{"formula": "CuSeO3(01-1) slab", "sg": "P-1, no. 2", "case": "outermost layer Se (out of SeO), subsurface O, half a plane of Cu, O (out of SeO) and O", "xc": "DFT-r2SCAN", "computed gap at face [eV]": 1.00}